r2SCAN predicts that Sm2O2(O2) [C2/m, No. 12] has a unit cell volume (12 atoms) of 166.2 Å³.

PET-OMat-S (machine-learned potential) predicts that the hafnium tantalum tungsten carbide Hf2TaWC4 [I4/mmm, No. 139] has a conventional cell volume of 185.1 Å³, a number of atoms in the cell of 16 and a volume per atom of 11.57 Å³.

r2SCAN predicts that the scandium rhodium sulfide Sc5Rh3S12 [P-1, No. 2] has a unit-cell volume (20 atoms) of 395.8 Å³.

HSEsol gives the barium lead oxide BaPb4O5 [P4/n, No. 85] a unit cell volume (20 atoms) of 427.2 Å³.

PBEsol+D3(BJ) gives the indium gallium nitride InGa2N3 [P3m1, No. 156] a unit-cell volume of 76.60 Å³, a number of formula units Z of 1 and a volume per atom of 12.77 Å³.

PW91 predicts that the yttrium scandium nitride YScN2 [P4/mmm, No. 123] has a volume of the unit cell of 52.54 Å³ and a number of atoms in the cell of 4.

PBEsol predicts that Sc2SiO2 [I4/mmm, No. 139] has a conventional cell volume (Z = 2) of 152.7 Å³ and a volume per atom of 15.27 Å³.

RPBE predicts that the rubidium lanthanum titanium oxide RbLaTi2O6 [P4/mmm, No. 123] has a unit cell volume of 127.2 Å³ and a number of atoms in the cell of 10.

r2SCAN+rVV10 predicts that the manganese tin sulfide Mn2SnS4 [Cmmm, No. 65] has a volume of the conventional unit cell (14 atoms) of 276.6 Å³.

MEAM (force field) gives intermetallic Fe5Co2Ni3 [P2/m, No. 10] a cell volume (10 atoms) of 114.9 Å³.

PBEsol gives Co2Cu4AgNi [Pmm2] a unit-cell volume (8 atoms) of 93.60 Å³.

r2SCAN+rVV10 predicts that intermetallic Sn3Bi [Fm-3m, No. 225] has a cell volume of 443.0 Å³ and a number of formula units Z of 4.

PBEsol predicts that the molybdenum niobium nitride MoNbN2 [P321, No. 150] has a cell volume V of 130.8 Å³ and a number of formula units Z of 3.

PET-MAD-S 1.6 (machine-learned potential) gives Ge2Sn5C [Pm] a volume of the conventional unit cell of 214.3 Å³ and a number of atoms in the cell of 8.

PBEsol gives perovskite potassium trifluoronickelate [Pm-3m, No. 221] a volume of the conventional unit cell of 62.86 Å³ and a number of atoms in the cell of 5.

r2SCAN+rVV10 gives CdIn2NpCl8 [P2/m] a unit-cell volume (Z = 1) of 363.8 Å³.

r2SCAN+rVV10 gives the zinc beryllium selenide Zn2BeSe3 [Cmc21, No. 36] a conventional cell volume of 492.7 Å³, a number of atoms in the cell of 24 and a volume per atom of 20.53 Å³.

r2SCAN predicts that intermetallic Ba3Zn4In2 [C2/m, No. 12] has a unit cell volume of 536.4 Å³ and a number of formula units Z of 2.

r2SCANh predicts that Ba2ThTiO6 [Fm-3m] has a unit cell volume (Z = 4) of 616.0 Å³.

SevenNet-0+D3(BJ) (machine-learned potential) predicts that Pb2Zn5STe6 [R3m, No. 160] has a cell volume V (hexagonal axes) of 1294 Å³ and a number of atoms in the cell of 42.

HSE06 gives intermetallic Sc2TaCo [Imm2, No. 44] a unit cell volume of 145.2 Å³ and a number of formula units Z of 2.

RPBE gives cubic perovskite strontium manganese trioxide (remark: not the ground state) a volume of the conventional unit cell of 58.82 Å³, a number of formula units Z of 1 and a volume per atom of 11.76 Å³.

PBEsol predicts that the hafnium palladium nickel silicide Hf2PdNiSi4 [Pm, No. 6] has a conventional cell volume (8 atoms) of 121.8 Å³.

MACE-MPA-0 (machine-learned potential) predicts that TaNbCo6 [P4/mmm] has a cell volume of 97.42 Å³, a number of atoms in the cell of 8 and a volume per atom of 12.18 Å³.